Calculated properties

Q: What does r²SCAN give for tetragonal Ru16TaSi15 [No. 123]?
A: The ε_d of occupied Ru states is -3.79 eV.